As₂Ge₃Se₆ [R3̄m] | optB86b-vdW | magnetic moment per formula unit 0.00 μB
LiO₈V₅ [Pmna] | DFT-r2SCAN | magnetic moment per formula unit 0.00 μB